Within r²SCAN, YbHf(PO4)2 (C2/m) is found to have a conventional cell volume of 313.7 Å³ and a number of formula units Z of 2.

Cu3ZnO4 (P42/mmc) was studied in r2SCAN+rVV10, where its unit cell volume equals 174.7 Å³, its number of formula units Z equals 2 and its volume per atom equals 10.92 Å³.

Nb2Ta3 (C2/m) was studied in HISS, where its cell volume V equals 180.6 Å³ and its number of formula units Z equals 2.

NiCu6 (C2/m) was studied in r²SCAN, where its volume of the unit cell (Z = 2) equals 157.6 Å³.